crystal; symmetry; theory; remark; result
In5BP3Sb3; P3m1; r2SCAN meta-GGA; -; "crystal density 5.153 g/cc; mean nearest-neighbor separation 2.530 angstrom; a-axis length 4.286 angstrom; cell parameter along the c axis 21.13 angstrom; ⟨d⟩ from the B site to its 4 NNs 2.382 angstrom"
FeSn2F11; Ibam, orthorhombic; r2SCAN+U; -; crystal density 4.61 g/cc
Ni2AlZr2N5; I4/mmm, tetragonal; r2SCAN meta-GGA; -; "crystal density 6.38 g/cc; energy above the convex hull of competing phases 268 meV atom⁻¹; cohesive energy 5.73 eV/atom; Fermi-level density of states 0.29 per eV per atom"
PdAuAgIn; Pmmm, orthorhombic; r2SCAN meta-GGA; -; "crystal density 12.53 g/cc; mean nearest-neighbor separation 2.851 angstrom; cell parameter along the c axis 4.298 angstrom; ⟨d⟩ from the Ag site to its 12 NNs 2.914 angstrom"
Sc2PtIn; P4/mmm, tetragonal; r2SCAN meta-GGA; -; "crystal density 8.23 g/cc; cohesive energy 4.96 eV/atom; Fermi-level density of states 0.694 per eV per atom"
Zr5Ir3; P6_3/mcm, hexagonal; r2SCAN meta-GGA; -; "crystal density 11.10 g/cc; energy above the convex hull of competing phases 11 meV atom⁻¹; cohesive energy 7.03 eV/atom; Fermi-level density of states 0.84 per eV per atom"
amorphous B28Co45Fe22Ta5; -; r2SCAN meta-GGA; a learned potential made the glass; "mass per unit volume 8.597 g/cc; mean coordination number 11.945; average distance between bonded atoms 2.404 angstrom; formation energy per atom (E_form) -0.045 eV/atom"
Fe2Pd5; C2/c, monoclinic; r2SCAN meta-GGA; -; "crystal density 10.60 g/cc; energy above the convex hull of competing phases 32 meV atom⁻¹; cohesive energy 4.38 eV/atom; Fermi-level density of states 0.62 per eV per atom"